Crystal & Space group & Method & Result \\
\hline
half-Heusler TiRhSb & - & r2SCAN & one-dimensional root-mean-square displacement of titanium at 0 K 4.1 pm; one-dimensional root-mean-square displacement of titanium at 300 K 6.7 pm; one-dimensional root-mean-square displacement of rhodium at 0 K 3.3 pm; one-dimensional root-mean-square displacement of rhodium at 300 K 6.6 pm; one-dimensional root-mean-square displacement of antimony at 0 K 3.2 pm; one-dimensional root-mean-square displacement of antimony at 300 K 6.5 pm \\
β-Ga2Se3 & Cc & r2SCAN & one-dimensional root-mean-square displacement of gallium at 0 K 4.5 pm; one-dimensional root-mean-square displacement of gallium at 300 K 10.6 pm; one-dimensional root-mean-square displacement of selenium at 0 K 4.5 pm; one-dimensional root-mean-square displacement of selenium at 300 K 10.9 pm \\
Ag2GaAlO4 (silver gallium aluminum oxide) & P-3m1 & r2SCAN & one-dimensional root-mean-square displacement of silver at 0 K 3.7 pm; one-dimensional root-mean-square displacement of silver at 300 K 8.3 pm \\
CdCN2 & R-3m & r2SCAN & one-dimensional root-mean-square displacement of carbon at 0 K 5.8 pm; one-dimensional root-mean-square displacement of carbon at 300 K 9.7 pm; one-dimensional root-mean-square displacement of nitrogen at 0 K 6.4 pm; one-dimensional root-mean-square displacement of nitrogen at 300 K 11.0 pm; one-dimensional root-mean-square displacement of cadmium at 0 K 4.0 pm; one-dimensional root-mean-square displacement of cadmium at 300 K 10.0 pm \\